Formula; Space group; Method; min. optical phonon freq. at Γ (imag. as negative) [cm^-1]
rhombohedral Ni3Tl2Se2; R-3m; PET-OMat-S (machine-learned potential); 51.95